## kesterite-type CZTS, +3% [001] uniaxial strain, lateral dimensions fixed
DFT-PBEsol results
wavenumber of the lowest-lying optical phonon at the Brillouin zone centre (negative if imaginary): 80.10 cm-1

## AlBiO3 (C2/m), under biaxial strain of +1% in the (001) plane
SevenNet-0 (machine-learned potential) results
wavenumber of the lowest-lying optical phonon at the Brillouin zone centre (negative if imaginary): 64.25 cm-1

## ordered ZnS0.25Te0.75 (Pmm2)
DFT-r2SCAN results
wavenumber of the lowest-lying optical phonon at the Brillouin zone centre (negative if imaginary): 51.82 cm-1
orientation-averaged phonon thermal conductivity at 300 K: 9.208 W/(m K)
orientation-averaged phonon thermal conductivity at 300 K for isotopically pure material: 9.519 W/(m K)

## KTlPb2Cl6 (R3)
DFT-r2SCAN results
wavenumber of the lowest-lying optical phonon at the Brillouin zone centre (negative if imaginary): 38.75 cm-1

## 3R graphite (carbon), shear strain of +3.38% between the [1-100] and [11-20] directions
DFT (LDA) results
wavenumber of the lowest-lying optical phonon at the Brillouin zone centre (negative if imaginary): 880.7 cm-1

## PbMgC2O6 (R-3)
DFT-r2SCAN results
wavenumber of the lowest-lying optical phonon at the Brillouin zone centre (negative if imaginary): 82.81 cm-1

## ordered CdSe0.6Te0.4 (Imm2)
Stillinger-Weber (force field) results
wavenumber of the lowest-lying optical phonon at the Brillouin zone centre (negative if imaginary): 51.88 cm-1

## SrMg3Cd2 (P6/mmm)
PET-OMat-S (machine-learned potential) results
wavenumber of the lowest-lying optical phonon at the Brillouin zone centre (negative if imaginary): 64.77 cm-1

## Lu2CrO6 (I-42m)
DFT-PBEsol results
wavenumber of the lowest-lying optical phonon at the Brillouin zone centre (negative if imaginary): 73.69 cm-1

## Zr2MoS6 (C2/m)
r2SCAN+rVV10 results
wavenumber of the lowest-lying optical phonon at the Brillouin zone centre (negative if imaginary): 61.77 cm-1

## rutile germanium dioxide (P4_2/mnm)
DFT-HSE06 results
wavenumber of the lowest-lying optical phonon at the Brillouin zone centre (negative if imaginary): 173.0 cm-1

## NbPtS2Se2 (P-3m1)
rVV10 results
wavenumber of the lowest-lying optical phonon at the Brillouin zone centre (negative if imaginary): 28.35 cm-1

## Ba4N2FI (R-3m), at the lattice parameters of Ba4N2FBr
DFT-PBEsol results
wavenumber of the lowest-lying optical phonon at the Brillouin zone centre (negative if imaginary): 28.51 cm-1

## ordered InAs0.25P0.25Sb0.5 (Cm), shear strain of +1.2% between the [010] and [100] directions
DFT-r2SCAN results
wavenumber of the lowest-lying optical phonon at the Brillouin zone centre (negative if imaginary): 36.39 cm-1

## Mo3Cr5 (P4/mmm)
DFT-PBEsol results
wavenumber of the lowest-lying optical phonon at the Brillouin zone centre (negative if imaginary): 83.95 cm-1

## CaScCu2Ga2 (P-3m1)
MACE-MPA-0 (machine-learned potential) results
wavenumber of the lowest-lying optical phonon at the Brillouin zone centre (negative if imaginary): 85.64 cm-1

## NbCu (P4/mmm)
DFT-HSE06 results
wavenumber of the lowest-lying optical phonon at the Brillouin zone centre (negative if imaginary): 181.5 cm-1

## ScZr2MgN (P4/mmm)
DFT-PBEsol results
wavenumber of the lowest-lying optical phonon at the Brillouin zone centre (negative if imaginary): 182.4 cm-1

## Fe3PbGe2 (P-6m2)
DFT-HSE06 results
wavenumber of the lowest-lying optical phonon at the Brillouin zone centre (negative if imaginary): 86.70 cm-1

## orthorhombic tungsten phosphide, under biaxial strain of +1.5% in the (001) plane
DFT-HSE06 results
wavenumber of the lowest-lying optical phonon at the Brillouin zone centre (negative if imaginary): 126.3 cm-1

## Sc3Sb2Se (Immm)
DFT-HSE06 results
wavenumber of the lowest-lying optical phonon at the Brillouin zone centre (negative if imaginary): 65.96 cm-1

## MgWRh2 (P4/mmm), +4.5% biaxial strain in the (100) plane
DFT-r2SCAN results
wavenumber of the lowest-lying optical phonon at the Brillouin zone centre (negative if imaginary): 112.5 cm-1

## Cd2HgS2Te (P3m1)
DFT-PBEsol results
wavenumber of the lowest-lying optical phonon at the Brillouin zone centre (negative if imaginary): 21.29 cm-1

## Ga2AsBi (I-42d), at the lattice parameters of Al2AsBi
PET-MAD-S 1.6 (machine-learned potential) results
wavenumber of the lowest-lying optical phonon at the Brillouin zone centre (negative if imaginary): 53.32 cm-1